{"compound": "RbSrCl3", "space_group": "Pnma", "system": "electrons", "method": "r2SCAN with spin–orbit coupling", "S at carrier concentration 1e+18 cm⁻³ and T = 900 K [μV K⁻¹]": -528, "S at carrier concentration 1e+19 cm⁻³ and T = 900 K [μV K⁻¹]": -331, "S at carrier concentration 1e+20 cm⁻³ and T = 900 K [μV K⁻¹]": -151}
{"compound": "AlSb", "space_group": "F-43m", "measured": "band gap = 1.62 eV (300 K)", "method": "HSE06", "calculated band gap [eV]": 1.8}
{"compound": "a-Sn0.7Ta0.3O2.15/gallium nitride heterojunction", "method": "dielectric-dependent PBE0", "remark": "a learned potential made the glass", "calculated insulator bandgap E_g [eV]": 4.130}
{"compound": "PbSi2O6(10-11) slab", "space_group": "P-31m", "method": "r2SCAN+rVV10", "remark": "about 0.8 eV less on a face of like energy", "surface semilocal ionization energy [eV]": 8.23, "depth of the conduction band minimum below the vacuum level in semilocal DFT [eV]": 6.59}
{"compound": "CaLaCu2Si4", "space_group": "Amm2", "method": "PET-OMat-S (machine-learned potential)", "atomic volume [Å3/atom]": 18}
{"compound": "NbZrSTe3", "space_group": "P3m1", "system": "lattice parameters set to NbPtSTe3 values", "method": "r2SCAN+rVV10", "⟨d_NN⟩ [Å]": 2.744, "average nearest-neighbor distance at the 6-coordinate Zr site [Å]": 2.860}
{"compound": "Mg2HfIn", "space_group": "P4/mmm", "method": "HSE06", "density of electronic states g(E) within roughly 0.2 eV on either side of the Fermi level [states/eV per atom]": 0.332, "mean Fermi velocity ⟨v_F⟩ [10⁵ m/s]": 6.552, "G_H [GPa]": 48.75, "polycrystalline Young's modulus (Hill) [GPa]": 119.3, "c11 [GPa]": 120.2, "c12 [GPa]": 64.96}
{"compound": "ordered In0.2Al0.8Sb", "space_group": "I-4m2", "method": "GGA-PBEsol", "minimum optical phonon frequency ω_min at the Γ point (imaginary modes negative) [1/cm]": 39.03}
{"compound": "Hg0.733Ru0.267S", "space_group": "F-43m", "system": "configurationally random alloy", "method": "r2SCAN+rVV10", "remark": "The cell didn't keep the structure that is given, since its atoms moved up to 1.1 Å from their sites, so its values are those of a distorted form", "energy of mixing [meV/atom]": 97.1, "regular solution parameter Ω [eV per shared site]": 0.993, "net spin magnetization [Bohr magnetons per atom]": 0.00, "density [g/cm3]": 7.59, "relative volume of mixing ΔV_mix/V_Vegard [%]": -2.5}
{"compound": "LaY5Bi6", "space_group": "C2/m", "system": "uniaxially strained by -2.4% along [100], zero transverse strain", "method": "PET-MAD-S 1.6 (machine-learned potential)", "strain energy per atom [meV/atom]": 4.944, "axial stress under uniaxial loading (tensile positive) [GPa]": -2.091}
{"compound": "Cd4TeSeS2", "space_group": "I-42m", "method": "r2SCAN and r2SCAN+rVV10", "remark": "signs depend on the cell's orientation", "electro-optic coefficient r41 [pm/V]": -3.49, "electro-optic coefficient r63 [pm/V]": -3.42}
{"compound": "In0.25Al0.5625Ga0.1875As0.5Sb0.5/InAs on InAs(110)", "method": "HSE06 with spin–orbit coupling", "ΔE_c (second layer relative to the first layer) [eV]": -0.898, "ΔE_v (first layer relative to the second layer) [eV]": 0.173, "calculated band gap of the first layer [eV]": 1.025, "calculated band gap of the second layer [eV]": 0.300}
{"compound": "SrCu2F6", "space_group": "Pmn21", "method": "r²SCAN", "density [g/cm3]": 4.34, "formation energy with respect to competing phases [meV/atom]": 63, "cohesive energy of the solid [eV/atom]": 4.24}
{"compound": "SrHN(001) slab", "space_group": "Cmcm", "system": "film thickness 10.8 Å", "method": "optB88-vdW", "remark": "doubtful: it includes the strain energy of another functional's geometry", "surface energy γ [J/m²]": 0.5}
{"compound": "MgRuSb", "space_group": "Pnma", "method": "r²SCAN", "colour parameter L*": 74, "a* coordinate in CIELAB color space": -3, "b* coordinate in CIELAB colour space": -3, "C* (CIELAB color)": 4}
{"compound": "SrCaRuO4", "space_group": "I4mm", "method": "HSE06", "calculated energy gap for one spin direction [eV]": 1.61}